First-principles data

Within r²SCAN, monoclinic Al3InSr2 (Cm) is found to have a unit cell volume of 314.8 Å³, a number of formula units Z of 2 and a volume per atom of 26.23 Å³. Within r²SCAN, monoclinic Ti4Gd3SrO12 (Pm) is found to have a conventional cell volume (Z = 1) of 235.4 Å³. Within PET-MAD-S 1.6 (machine-learned potential), Na2CdGeS4 (Pmn21) is found to have a cell volume V (16 atoms) of 402.8 Å³. Within PBE+U, orthorhombic MoCr6Ba4O16 (Fmm2) is found to have a volume of the unit cell of 2106 Å³, a number of atoms in the cell of 108 and a volume per atom of 19.50 Å³. Within r²SCAN, tetragonal Zr4Lu (I4/m) is found to have a cell volume (10 atoms) of 241.6 Å³. Within r²SCAN, rhombohedral Au3Pt9Zr9Y3Sb16 (R3m) is found to have a cell volume (hexagonal axes, Z = 3) of 2975 Å³. Within GGA-PBEsol, SrMg3S4 (P4/mmm) is found to have a volume of the conventional unit cell (8 atoms) of 161.1 Å³. tetragonal Tc2TiSe (P4/nmm) was studied in r²SCAN, where its volume of the conventional unit cell equals 135.5 Å³ and its number of formula units Z equals 2.